First-principles data

Q: What does r²SCAN give for amorphous Fe37B32Co31 (remark: a learned potential made the glass; this method failed its lab check)?
A: The lattice thermal conductivity at 300 K is 0.87 W m-1 K-1.

Task: estimate the r²SCAN result for FeCoZr metallic glass (atomic ratio Fe:Co:Zr = 58:28:14) (remark: a learned potential made the glass; some cells are partly ordered; this method failed its lab check).
Answer: lattice thermal conductivity at 300 K 0.83 W m-1 K-1